{"formula": "CoGaAlO₄ (cobalt gallium aluminum oxide)", "sg": "P4₁22", "xc": "r2SCAN+U", "E_above_hull [meV per atom]": 65, "calculated density [g/cm3]": 5.28}
{"formula": "CsSbO(OH)₄", "sg": "P1̄", "xc": "r2SCAN", "E_above_hull [meV per atom]": 0.0, "cohesive energy [eV per atom]": 3.84, "calculated density [g/cm3]": 4.08, "formation energy per atom including spin-orbit coupling [eV per atom]": -1.400}
{"formula": "Cs₂Hg₂UTe₄ (cesium mercury uranium telluride)", "sg": "P2/m", "xc": "r2SCAN+rVV10", "E_above_hull [meV per atom]": 1, "cohesive energy [eV per atom]": 3.00, "calculated density [g/cm3]": 6.74}
{"formula": "YMoN₃ (yttrium molybdenum nitride)", "sg": "Pmc2₁", "xc": "r2SCAN", "E_above_hull [meV per atom]": 34, "cohesive energy [eV per atom]": 5.90, "calculated density [g/cm3]": 5.79}
{"formula": "NbOI₂", "sg": "C2", "xc": "r2SCAN+rVV10", "E_above_hull [meV per atom]": 0.0, "cohesive energy [eV per atom]": 4.60, "calculated density [g/cm3]": 5.55, "formation energy per atom including spin-orbit coupling [eV per atom]": -1.456}
{"formula": "Sr2ScTaO6", "sg": "C2/m", "xc": "r2SCAN", "E_above_hull [meV per atom]": 0.0, "cohesive energy [eV per atom]": 6.76, "calculated density [g/cm3]": 6.30, "formation energy per atom including spin-orbit coupling [eV per atom]": -3.500}
{"formula": "CuInSnSe₄ (copper indium tin selenide)", "sg": "I4̄", "xc": "r2SCAN+rVV10", "E_above_hull [meV per atom]": 14, "cohesive energy [eV per atom]": 3.49, "calculated density [g/cm3]": 5.52, "formation energy per atom including spin-orbit coupling [eV per atom]": -0.481, "experimental value": "CuInSnSe4 (tetragonal): density = 5.7 g/cm³ (experimental)"}
{"formula": "CsNaWS₄ (cesium sodium tungsten sulfide)", "sg": "P2₁/m", "xc": "r2SCAN+rVV10", "E_above_hull [meV per atom]": 4, "cohesive energy [eV per atom]": 4.32, "calculated density [g/cm3]": 3.87, "formation energy per atom including spin-orbit coupling [eV per atom]": -1.083}
{"formula": "Tl₃UPu₂Te₆ (thallium uranium plutonium telluride)", "sg": "C2/m", "xc": "r2SCAN+rVV10", "E_above_hull [meV per atom]": 0.0, "cohesive energy [eV per atom]": 3.94, "calculated density [g/cm3]": 8.18, "formation energy per atom including spin-orbit coupling [eV per atom]": -0.920}
{"formula": "ScInTe3", "sg": "Cmc21", "xc": "r2SCAN+rVV10", "E_above_hull [meV per atom]": 18, "cohesive energy [eV per atom]": 3.79, "calculated density [g/cm3]": 5.46, "formation energy per atom including spin-orbit coupling [eV per atom]": -0.906}
{"formula": "KCaYCl6", "sg": "P-31c", "xc": "r2SCAN+rVV10", "E_above_hull [meV per atom]": 20, "cohesive energy [eV per atom]": 4.37, "calculated density [g/cm3]": 2.31}
{"formula": "Pm₄SmN₅ (promethium samarium nitride)", "sg": "I4", "xc": "r2SCAN", "remark": "4f levels left out", "E_above_hull [meV per atom]": 0.0, "calculated density [g/cm3]": 8.05}
{"formula": "Ag₂Sc₂NpSe₆ (silver scandium neptunium selenide)", "sg": "C2/m", "xc": "r2SCAN+rVV10", "E_above_hull [meV per atom]": 39, "cohesive energy [eV per atom]": 4.61, "calculated density [g/cm3]": 6.30, "formation energy per atom including spin-orbit coupling [eV per atom]": -1.338}
{"formula": "Cs₄(O₂)₆Cl", "sg": "Im3̄", "xc": "r2SCAN", "E_above_hull [meV per atom]": 56, "cohesive energy [eV per atom]": 2.98, "calculated density [g/cm3]": 3.29}
{"formula": "TbY4N5", "sg": "I4/mmm", "xc": "r2SCAN", "remark": "4f levels left out", "E_above_hull [meV per atom]": 0.0, "calculated density [g/cm3]": 6.59}
{"formula": "C₁₆H₁₆ClNO₂S₂", "sg": "Pc", "xc": "r2SCAN+rVV10", "E_above_hull [meV per atom]": 203, "cohesive energy [eV per atom]": 4.85, "calculated density [g/cm3]": 1.58}
{"formula": "K₂CuCdF₆ (potassium copper cadmium fluoride)", "sg": "P4/mmm", "xc": "r2SCAN", "E_above_hull [meV per atom]": 38, "cohesive energy [eV per atom]": 3.70, "calculated density [g/cm3]": 4.11}
{"formula": "LuH₂Br", "sg": "R3̄m", "xc": "r2SCAN+rVV10", "E_above_hull [meV per atom]": 0.0, "cohesive energy [eV per atom]": 3.89, "calculated density [g/cm3]": 7.36}
{"formula": "Sr3Cu2O4Cl2", "sg": "I4/mmm", "xc": "r2SCAN", "E_above_hull [meV per atom]": 0.0, "cohesive energy [eV per atom]": 4.69, "calculated density [g/cm3]": 4.95}
{"formula": "NaCuAlF₆ (sodium copper aluminum fluoride)", "sg": "P3̄1c", "xc": "r2SCAN", "E_above_hull [meV per atom]": 25, "cohesive energy [eV per atom]": 4.53, "calculated density [g/cm3]": 3.51}
{"formula": "Sr2HfS4", "sg": "P21/m", "xc": "r2SCAN+rVV10", "E_above_hull [meV per atom]": 142, "cohesive energy [eV per atom]": 5.35, "calculated density [g/cm3]": 4.24, "formation energy per atom including spin-orbit coupling [eV per atom]": -2.085}
{"formula": "RbF₄ (rubidium fluoride)", "sg": "P1", "xc": "r2SCAN", "E_above_hull [meV per atom]": 12, "cohesive energy [eV per atom]": 2.10, "calculated density [g/cm3]": 2.98}
{"formula": "RbInUCl₆ (rubidium indium uranium chloride)", "sg": "P3̄1c", "xc": "r2SCAN+U", "E_above_hull [meV per atom]": 73, "calculated density [g/cm3]": 3.24}
{"formula": "SnPo", "sg": "R3m", "xc": "r2SCAN+rVV10", "E_above_hull [meV per atom]": 0.0, "cohesive energy [eV per atom]": 3.10, "calculated density [g/cm3]": 7.93, "formation energy per atom including spin-orbit coupling [eV per atom]": -0.070}
{"formula": "KLiNp₂Cl₈ (potassium lithium neptunium chloride)", "sg": "P1̄", "xc": "r2SCAN+rVV10", "E_above_hull [meV per atom]": 117, "cohesive energy [eV per atom]": 4.23, "calculated density [g/cm3]": 3.85, "formation energy per atom including spin-orbit coupling [eV per atom]": -2.282}
{"formula": "Sr₂CaI₆ (strontium calcium iodide)", "sg": "C2/m", "xc": "r2SCAN+rVV10", "E_above_hull [meV per atom]": 14, "cohesive energy [eV per atom]": 3.55, "calculated density [g/cm3]": 4.12, "formation energy per atom including spin-orbit coupling [eV per atom]": -1.880}
{"formula": "Cs₂Zn₂O₃ (cesium zinc oxide)", "sg": "C2/m", "xc": "r2SCAN", "E_above_hull [meV per atom]": 21, "cohesive energy [eV per atom]": 3.31, "calculated density [g/cm3]": 5.66}
{"formula": "NaMnO₄ (sodium manganese oxide)", "sg": "P2₁/c", "xc": "r2SCAN", "E_above_hull [meV per atom]": 62, "cohesive energy [eV per atom]": 4.10, "calculated density [g/cm3]": 2.81}
{"formula": "SrCuSbSe₃", "sg": "P2₁/m", "xc": "r2SCAN+rVV10", "E_above_hull [meV per atom]": 49, "cohesive energy [eV per atom]": 3.74, "calculated density [g/cm3]": 5.58, "formation energy per atom including spin-orbit coupling [eV per atom]": -0.908}
{"formula": "MoP₂O₇", "sg": "C2/c", "xc": "r2SCAN+U", "E_above_hull [meV per atom]": 14, "calculated density [g/cm3]": 3.57}
{"formula": "YAgSe₂ (yttrium silver selenide)", "sg": "P3̄m1", "xc": "r2SCAN", "E_above_hull [meV per atom]": 25, "cohesive energy [eV per atom]": 4.42, "calculated density [g/cm3]": 6.10, "experimental value": "YAgSe2 (orthorhombic, AgErSe2 type, P212121): density = 5.79 g/cm³ (X-ray density)"}
{"formula": "YIrH₆ (yttrium iridium hydride)", "sg": "R3̄m", "xc": "r2SCAN", "E_above_hull [meV per atom]": 0.0, "cohesive energy [eV per atom]": 3.68, "calculated density [g/cm3]": 7.13, "formation energy per atom including spin-orbit coupling [eV per atom]": -0.525}